DFT (r2SCAN) predicts that Sc3TiNb3N8 (R-3m) has a unscreened plasma energy of free electrons of 4.49 eV, a least unscreened plasma energy over polarisations of 3.38 eV, a lowest plasmon of 13.59 eV, a sunlight absorbed by an opaque piece of 54 %, a daylight through a 10 nm film of 48 % and a width of hyperbolic range of 0.18 eV.
r2SCAN+rVV10 gives CaLa3Se4 (Pm-3m) a mean Bader charge (Ca) of 1.45 e, a mean Bader charge (La) of 1.56 e and a mean Bader charge (Se) of -1.53 e.
r2SCAN+U predicts that NiAlAtO6 (P4_2nm) has a Curie Weiss temperature of -49 K.
DFT (r2SCAN) gives InGa2Sn3 (Pn-3m) a permittivity at 633 nm (ε1) of -25 and a permittivity at 633 nm (ε2) of 20.
r2SCAN+rVV10 predicts that VB2 (10-11) [P6/mmm]/SrMg2N2 (0001) [P-3m1] has a shortest distance across of 2.35 Å and an interface dipole of 1.49 eV.
hybrid DFT (HSE06) predicts that NiSn(BO3)2 (R-3) has a calculated band gap of 5.08 eV.
r2SCAN+rVV10 predicts that Ba3Zn2Sb4 (C2/m) has a colour CIELAB (L*) of 72, a colour CIELAB (a*) of -1, a colour CIELAB (b*) of 0.00 and a colour CIELAB (C*) of 1.
In experiments on Cd0.75Hg0.25Te (alloy, F-43m), the optical gap is 1.03 eV (film, electrodeposited, annealed at 300 C, optical absorption). evGW0@r2SCAN predicts that Cd3HgTe4 (Pm) has a calculated smallest direct gap of 1.046 eV.